We ran r2SCAN + SOC on positive charge carriers (holes) in monoclinic Ba3Ta2S8 (P2/m) (remark: The undoped crystal's own electrons and holes change the coefficient by 10 μV/K or more up to 10¹⁸ per cm³ at 900 K, and the second set's often at heavier doping and lower temperature too. Those values hang on the gap, and on giving electrons and holes the same relaxation time. r2SCAN usually makes a gap too narrow. HSE06 gives these bands a gap of 1.36 eV) and found that its Seebeck coefficient at 900 K (doping 1e+18 per cm³) is 374 μV/K, its Seebeck coefficient at 900 K (doping 1e+19 per cm³) is 466 μV/K, its Seebeck coefficient at 900 K (doping 1e+20 per cm³) is 279 μV/K and its Seebeck coefficient at 900 K (doping 1e+21 per cm³) is 132 μV/K.
When bilayer TaNi2Te2 is calculated with r2SCAN+rVV10 (remark: this method failed a lab check: work of separation), the work of separation is 0.363 J/m².
When trigonal NbWSi2C4 (P3m1) is calculated with MACE-MPA-0 (machine-learned potential), the formation energy is 0.03 eV per atom.
We ran r2SCAN with HSE06 band edges on a Sc-on-Y antisite defect (ScY) in monoclinic Y5ScN6 (C2/m) (4h position, fractional coordinates 0, 0.17, 0.5, optimal growth conditions for forming this defect) and found that its formation energy with Fermi level at valence band top (charge 0) is 0.36 eV.
We ran DFT (r2SCAN) on the (101) facet of tetragonal Ag5(PO4)Se (P4/nmm) (2 O termination above O) and found that its outer atoms move out from slab middle (O) is -0.06 Å.
When CaY2AlN (P4/mmm) is calculated with DFT (r2SCAN), the resistivity times mean free path along worst axis is 293 ×10⁻¹⁶ Ω m².
When Mg2PdGa6 (C2/m) is calculated with DFT (r2SCAN), the width of hyperbolic range is 0.00 eV and the mean interband ε2 from 800 to 2500 nm is 58.
We ran r2SCAN+rVV10 on K5AuO2I2 (Pbam) (at 300 K) and found that its lattice thermal conductivity (a) is 0.99 W/(m K), its lattice thermal conductivity (b) is 1.1 W/(m K) and its lattice thermal conductivity (c) is 1.1 W/(m K).